Calculated properties

Q: What does r²SCAN+rVV10 give for a Ba7SnBi2O2(101) slab [I4/mmm, #139] (terminated by Ba over Bi)?
A: The WF is 2.49 eV.

Q: What does r2SCAN give for a neutral In-on-Cu antisite (site 2 of 2) in MnCu4In [P63mc] (36-atom cell)?
A: The mean radial shift ⟨Δr⟩ of the defect's first neighbours (negative if inward) is 0.087 Å and the max. displacement of host atoms is 0.122 Å.

Task: estimate the r²SCAN+rVV10 result for ZnInGaSnP4 [I-4] (temperature: 300).
Answer: lattice thermal conductivity along the most conductive direction at 300 K (BTE, r2SCAN) 40.59 W m⁻¹ K⁻¹, isotope-pure κph at T = 300 K, averaged over directions (BTE, r2SCAN) 42.82 W m⁻¹ K⁻¹, r2SCAN BTE 4ph share of heat-carrying phonon scattering at T = 300 K 15.8 %, thermal-conductivity-weighted median phonon mean free path at 300 K from r2SCAN BTE calculations 454.4 nm, κL along a at 300 K (BTE, r2SCAN) 40.59 W m⁻¹ K⁻¹ and component of the lattice thermal conductivity tensor along b at 300 K (DFT-r2SCAN, BTE) 40.59 W m⁻¹ K⁻¹

Q: What does r²SCAN+rVV10 give for La5IrS4 [I4/mmm, #139]?
A: The mean La Bader volume is 22.2 Å3, the mean Ir Bader volume is 31.9 Å3 and the mean S Bader volume is 28.1 Å3.

Task: estimate the r²SCAN+rVV10 result for magnesium oxide (100) on lanthanum yttrium oxide (001), fit 2.
Answer: W_sep 0.984 J/m2, shortest interfacial contact distance 2.09 Å and dipole-induced potential shift at the interface 0.148 eV

Q: What does rev-vdW-DF2 give for a Hf2Ta2C3(001) slab [C2/m, #12] (5.3-Å-thick slab)?
A: The mean density of states in a window of roughly ±0.2 eV centred on EF is 0.666 states/eV per atom.

Task: estimate the r2SCAN result for Ni9CuZn2 [P4/mmm].
Answer: main component Vzz of the EFG tensor at Cu -0.10 ×10²¹ V/m², copper electric field gradient (EFG) asymmetry parameter 0.00, size of the Cu NMR quadrupolar coupling CQ 0.523 MHz, highest pure quadrupole resonance frequency of copper 0.262 MHz, main component Vzz of the EFG tensor at Zn -0.06 ×10²¹ V/m² and zinc electric field gradient (EFG) asymmetry parameter 0.00

Task: estimate the HSE06 result for a Be2Si2As3P(11-1) slab [C2, #5] (terminated by BeAs over SiAs, from the bulk band edges).
Answer: surface EA 4.02 eV

Q: What does r2SCAN give for LaMgPt2P2 [P-3m1, #164]?
A: The average interband contribution to Im(ε) in the 800–2500 nm range is 22.

Task: estimate the r²SCAN+rVV10 result for the (001) surface of Ni4Au2Sn7 [C2/m] (8.2 Å film).
Answer: WF 4.81 eV

Q: What does r2SCAN give for Pd8AgAs2 [C2/m]?
A: The optical reflectivity R at 450 nm is 53 %, the optical reflectivity R at 550 nm is 55 %, the optical reflectivity R at 633 nm is 57 % and the optical reflectivity R at 650 nm is 57 %.

Task: estimate the vdW-DF3-opt1 result for Ca2LiGa3Al4 [P-4m2, #115].
Answer: mean density of states in a window of roughly ±0.2 eV centred on EF 0.227 states/eV per atom